Computed values

According to r2SCAN, a (013) slab of Mg6Sn2Ge (space group Immm) (Mg termination above 2 Mg) has a surface formation energy of 0.55 J m-2.

At the optB88-vdW level, Ti2PSb (space group P6_3/mmc) (-1% uniaxial strain along [11-20]) shows a mean atomic volume of 18.3 Å³ per atom.